LaSiGeTaO8 (I-4m2, No. 119); SevenNet-0 (machine-learned potential); unit cell volume (24 atoms): 302.4 Å³
Li2RhPdH (P4/nmm, No. 129); r2SCAN meta-GGA; unit cell volume: 107.0 Å³; number of formula units Z: 2